DFT results

B1 La1 O3 [R3m, No. 160] was studied in DFT (r2SCAN), where its energy of formation equals -3.26 eV per atom.

Within DFT (r2SCAN), Au6 Ca2 Ge1 [Fm-3m, No. 225] is found to have an energy of formation of -0.48 eV per atom.

Cl6 Na1 Po1 Rb1 [P312, No. 149] was studied in r2SCAN+rVV10, where its energy of formation equals -1.54 eV per atom.

A random mixed crystal of Ta0.5V0.5 [Im-3m, No. 229] was studied in DFT (r2SCAN), where its energy of formation equals 0.06 eV per atom.

Within DFT-LDA, HfRhPtAu [Pmmm] is found to have an energy of formation of -0.89 eV per atom.

Within hybrid DFT (HSE06), B2 C2 Mg1 [Pnnm, No. 58] is found to have an energy of formation of -0.20 eV per atom.

Within r2SCAN+rVV10, Br2 Ru1 Th2 [R-3m, No. 166] is found to have an energy of formation of -1.29 eV per atom.

Ca2FeNbO6 [P21/c] was studied in r2SCAN+U, where its energy of formation equals -2.94 eV per atom.

Tl3Sr2YO8 [P21/m] was studied in DFT (r2SCAN), where its energy of formation equals -2.01 eV per atom.

Se1 Te1 Tl1 Y1 [P-6m2, No. 187] was studied in hybrid DFT (HSE06), where its energy of formation equals -1.41 eV per atom.

Within DFT (r2SCAN), Al3 W1 [C2/m, No. 12] is found to have an energy of formation of -0.20 eV per atom.

Hf2Ta4Ga3C3 [C2/c] was studied in DFT (r2SCAN), where its energy of formation equals -0.70 eV per atom.

Sr2CrWO6 double perovskite [I4/m, No. 87] was studied in vdW-DF-cx (remark: doubtful: it includes the strain energy of another functional's geometry), where its energy of formation equals -2.84 eV per atom.

Fe1 Ge1 Mn1 Rh1 [F-43m, No. 216] was studied in PET-OMat-S (machine-learned potential), where its energy of formation equals -0.25 eV per atom.

Ag1 Cl6 U1 [C2/m, No. 12] was studied in r2SCAN+rVV10, where its energy of formation equals -1.68 eV per atom.

Ca4 O12 Sn3 Ti1 [P-1, No. 2] was studied in DFT (r2SCAN), where its energy of formation equals -2.73 eV per atom.

Within DFT (r2SCAN), Hg3 Lu2 Y1 [P4/mmm, No. 123] is found to have an energy of formation of -0.56 eV per atom.

Within DFT (r2SCAN), N1 Nb1 [P-62m, No. 189] is found to have an energy of formation of -1.34 eV per atom. Experimentally, N1 Nb1 (phase not stated) has a formation enthalpy of -236.4 kJ/mol (298.15 K).

Within r2SCAN+U, Cr2 Ni1 O4 [Ima2, No. 46] is found to have an energy of formation of -2.03 eV per atom. When Cr2 Ni1 O4 (phase not stated) is measured, the formation enthalpy is -1374.1 kJ/mol (298 K).

Ni3 Pd3 Sn2 [Pmmm, No. 47] was studied in DFT (r2SCAN), where its energy of formation equals -0.27 eV per atom.

Cr5 Fr1 Te8 [C2/m, No. 12] was studied in r2SCAN+rVV10, where its energy of formation equals -0.58 eV per atom.

Within r2SCAN+U, Sr2CrSbO6 [P21/c] is found to have an energy of formation of -2.62 eV per atom.

Al1 As1 Ga1 N1 [P3m1, No. 156] was studied in AM05 (remark: doubtful: it includes the strain energy of another functional's geometry), where its energy of formation equals -0.31 eV per atom.

Within hybrid DFT (HSE06), AlB3N3As [Cm] (remark: doubtful: it includes the strain energy of another functional's geometry) is found to have an energy of formation of -0.55 eV per atom.

CsZnAs [P63/mmc] was studied in DFT (PBEsol), where its energy of formation equals -0.41 eV per atom.

Within DFT (r2SCAN), V [P4132] (no spin) is found to have an energy of formation of 0.16 eV per atom.

Ni3 Si1 W2 [Amm2, No. 38] was studied in DFT (r2SCAN), where its energy of formation equals -0.22 eV per atom.

Within vdW-DF-C09, CaAlNbIr2 [I-4m2] is found to have an energy of formation of -0.58 eV per atom.

Within DFT (r2SCAN), La2AmO5 [C2/c] is found to have an energy of formation of -3.45 eV per atom.

Ti2FeZn3 [P63/mmc] was studied in DFT (r2SCAN), where its energy of formation equals -0.19 eV per atom.

Ba3 La3 Mg1 Se8 [R-3m, No. 166] was studied in r2SCAN+rVV10, where its energy of formation equals -2.16 eV per atom.

Hg2 Mg3 S6 Zn1 [P3m1, No. 156] was studied in DFT (r2SCAN), where its energy of formation equals -1.05 eV per atom.